First-principles data

Cd knock-out event in InAs at −2.5% lattice strain by VASP (LDA) -> recombination barrier 0.487 eV, relaxation volume of the defect pair -21.7 Å³